Computed values

crystal	symmetry	system	theory	mean atomic volume at 300 K by SCPH with a machine-learned force field (MLFF) [Å^3/atom]	lattice vibrational entropy at T = 300 K (SCPH, ML force field) [J/(mol K)]
hexagonal Ca4Cu3In2P5	P-6m2, no. 187	temperature: 300	PET-MAD, anharmonic (SCPH), at 300 K, on a structure that the potential relaxed and DFT didn't	20.88	431
BaZnAsH	P4/nmm	temperature: 300	PET-OMat, anharmonic (SCPH), at 300 K, on a structure that the potential relaxed and DFT didn't	22.28	131.6
MgIn2	I4/mmm	temperature: 300	PET-OMAD, anharmonic (SCPH), at 300 K (on a structure that the potential relaxed and DFT didn't)	24.16	141.6
orthorhombic Ag2BaSiTe4	I222, no. 23	temperature: 300	PET-OMAD, anharmonic (SCPH), at 300 K (on a structure that the potential relaxed and DFT didn't)	31.11	382.4
orthorhombic RaPb2F6	Immm, no. 71	temperature: 300	PET-MAD, anharmonic (SCPH), at 300 K, on a structure that the potential relaxed and DFT didn't	19.30	338.4
rhombohedral Ag2CaMgCl6	R-3, no. 148	temperature: 300	PET-OMAD, anharmonic (SCPH), at 300 K (on a structure that the potential relaxed and DFT didn't)	23.47	393
CrB-type YSi	Cmcm	temperature: 300	PET-OMAD, anharmonic (SCPH), at 300 K, on a structure that the potential relaxed and DFT didn't	21.27	56.0
rhombohedral Y2GeS	R-3m, no. 166	temperature: 300	PET-OMAD, anharmonic (SCPH), at 300 K, on a structure that the potential relaxed and DFT didn't	22.84	126.4